First-principles data

formula  functional  conduction-band offset (In0.625Ga0.375As minus In0.875Al0.125As) [eV]  valence-band offset (In0.875Al0.125As minus In0.625Ga0.375As) [eV]  computed band gap Eg of In0.875Al0.125As [eV]  computed band gap Eg of In0.625Ga0.375As [eV]
InxAl1−xAs (x = 0.875)/InxGa1−xAs (x = 0.625) heterojunction on InP(001)  HSE06 + spin-orbit coupling  -0.076  0.012  0.600  0.536